DFT results

Q: What does MACE-MPA-0 (machine-learned potential) give for Ni3Cu (Imm2)?
A: The volume of the unit cell (Z = 2) is 88.84 Å³.

Task: estimate the PET-OMat-S (machine-learned potential) result for Ti2Nb2C3N (I4/mmm).
Answer: cell volume (Z = 2) 172.3 Å³

Task: estimate the r2SCAN+rVV10 result for Cd4Sb3As (Pc).
Answer: conventional cell volume (16 atoms) 439.2 Å³

Task: estimate the r2SCAN+rVV10 result for MnSn2S2Cl2 (C2/m).
Answer: unit cell volume 701.7 Å³ and number of atoms in the cell 28

Task: estimate the GGA-PBE result for Sn3Ge (P-4m2).
Answer: cell volume V (4 atoms) 133.5 Å³

Q: What does B3LYP give for Cu8Al7TiO16 (R-3m)?
A: The volume of the unit cell (hexagonal axes) is 1006 Å³ and the number of atoms in the cell is 96.

Q: What does r2SCAN meta-GGA give for Rh3PtGa2 (Pmc2_1)?
A: The volume of the unit cell is 168.1 Å³ and the number of atoms in the cell is 12.

Task: estimate the r2SCAN+rVV10 result for Pd4AuNiSn4 (Pm).
Answer: volume of the conventional unit cell (Z = 1) 184.2 Å³

Task: estimate the HSE06 hybrid DFT result for Cs2LuAgBr6 (Fm-3m).
Answer: cell volume (Z = 4) 1431 Å³

Task: estimate the r2SCAN meta-GGA result for wurtzite gallium monophosphide (P6_3mc).
Answer: volume of the conventional unit cell 82.24 Å³, number of atoms in the cell 4 and volume per atom 20.56 Å³

Task: estimate the DFT-LDA result for Ge2HfSiO8 (Pmmm).
Answer: unit-cell volume (Z = 1) 116.8 Å³ and volume per atom 9.732 Å³

Task: estimate the r2SCAN meta-GGA result for LaCu5Si3 (Cmcm).
Answer: volume of the conventional unit cell (36 atoms) 545.8 Å³ and volume per atom 15.16 Å³

Q: What does r2SCAN meta-GGA give for CoMnSe2 (P-4m2)?
A: The unit cell volume is 91.92 Å³ and the number of formula units Z is 1.

Q: What does r2SCAN+D3(BJ) give for LuInCl6 (C2)?
A: The unit cell volume is 438.7 Å³ and the number of atoms in the cell is 16.

Task: estimate the MACE-MPA-0 (machine-learned potential) result for Ba2SbTaO6 (P4/mmm).
Answer: cell volume 156.3 Å³, number of formula units Z 1 and volume per atom 15.63 Å³

Task: estimate the r2SCAN meta-GGA result for NdAc (P4/mmm).
Answer: cell volume V 80.40 Å³ and number of atoms in the cell 2

Task: estimate the GFN1-xTB (tight binding) result for SiGe (R-3m).
Answer: unit-cell volume (hexagonal axes) 278.0 Å³, number of atoms in the cell 12 and volume per atom 23.17 Å³

Task: estimate the GGA-PBE result for BaLaInO4 (I4mm).
Answer: unit cell volume (Z = 2) 229.5 Å³

Task: estimate the GGA-PBEsol result for spinel Ge2SiN4.
Answer: cell volume V 526.1 Å³, number of formula units Z 8 and volume per atom 9.394 Å³

Q: What does r2SCAN+rVV10 give for CsLiMg2Te3 (P222_1)?
A: The unit cell volume is 468.0 Å³ and the number of formula units Z is 2.

Task: estimate the r2SCAN meta-GGA result for TiW (P4/nmm).
Answer: unit cell volume 65.49 Å³ and number of formula units Z 2

Task: estimate the GGA-PBEsol result for Zn3CdTe4 (P-43m).
Answer: unit cell volume 235.2 Å³ and number of formula units Z 1

Task: estimate the r2SCAN+U result for LuCrF6 (R-3).
Answer: unit cell volume (hexagonal axes, Z = 3) 249.4 Å³

Q: What does rVV10 give for LaH2I (R-3m)?
A: The volume of the conventional unit cell (hexagonal axes, 24 atoms) is 503.8 Å³ and the volume per atom is 20.99 Å³.